Simulation summary

- triclinic Te₆Br₂Cl₂ [P1̄]: r²SCAN+D4 unit cell volume 354.0 Å³, number of formula units Z 1
- monoclinic Ag₂CuIn₄ [C2/m]: PBEsol unit cell volume (14 atoms) 288.2 Å³
- tetragonal Au₂Pd₂SnSb [I4mm]: r2SCAN cell volume V 230.6 Å³, number of atoms in the cell 12
- B4N2AsP [R3m]: SevenNet-0 (machine-learned potential) (remark: doubtful: it relaxed to a cell whose proportions differ from the given one's by over 8%) unit cell volume (hexagonal axes) 215.1 Å³, number of formula units Z 3